Calculated properties

r2SCAN+U run on RbVOF3 (Pbam) finished: ⟨V_Bader⟩(Rb) = 26.1 Å^3, ⟨V_Bader⟩(V) = 7.2 Å^3, ⟨V_Bader⟩(O) = 18.6 Å^3, ⟨V_Bader⟩(F) = 14.4 Å^3
DFT-r2SCAN run on Mg4Rh2AgAu (R-3m) finished: width of the hyperbolic frequency range = 0.00 eV, average imaginary part of the interband relative permittivity (800–2500 nm) = 21
DFT-r2SCAN run on MnGa2Se4 (I-42m, no. 121) finished: 3d-projected electron count per Mn site in the occupied bands = 5.3, centre of gravity of the occupied Mn 3d states with respect to the top of the valence band = -2.81 eV, 4s-projected electron count per Ga site in the occupied bands = 1.0, centre of gravity of the occupied Ga 4s states with respect to the top of the valence band = -7.32 eV, 4p-projected electron count per Ga site in the occupied bands = 1.7, 4p-projected electron count per Se site in the occupied bands = 4.6
DFT-r2SCAN run on ScPd4Zn3 (R-3m) finished: unscreened intraband plasma energy = 5.80 eV, minimum Drude plasma frequency over polarization directions = 5.07 eV, lowest plasmon excitation energy = 11.37 eV, localised surface plasmon Q factor (−ε_1/ε_2) for 633 nm light = 0.17, fraction of incident sunlight absorbed by an opaque specimen = 38 %, visible light transmittance of a 10 nm film = 31 %
r2SCAN+SOC run on Sn2Te5 (C2/m), holes (remark: The undoped crystal's own electrons and holes change the coefficient by 10 μV/K or more up to 10¹⁸ per cm³ at 300 K, up to 10¹⁹ at 600 K and up to 10¹⁹ at 900 K, and the second set's often at heavier doping and lower temperature too. Those values hang on the gap, and on giving electrons and holes the same relaxation time. r2SCAN usually makes a gap too narrow. HSE06 gives these bands a gap of 0.32 eV) finished: maximum power factor per unit relaxation time (PF/τ) at room temperature = 8.5 ×10¹⁰ W/(m K² s), maximum power factor per unit relaxation time (PF/τ) at 600 K = 22 ×10¹⁰ W/(m K² s), maximum power factor per unit relaxation time (PF/τ) at 900 K = 37 ×10¹⁰ W/(m K² s)
DFT-r2SCAN run on NaMnAs (P4/nmm) finished: Mn–As nearest-neighbor distance = 2.57 Å, Na–As nearest-neighbor distance = 3.04 Å
r2SCAN+rVV10 shifted to the HSE06 gap run on NH3 (P213, no. 198) finished: photon energy hν at the 10 per micron onset of direct absorption = 7.20 eV, direct contribution to the absorption coefficient at 589 nm = 0.00 per μm, ideal solar cell efficiency for a 0.5 μm thick absorber with direct absorption only = 0.0 %
DFT-r2SCAN run on Y2Si (Pnma, no. 62) finished: width of the magnon spectrum = 1090 meV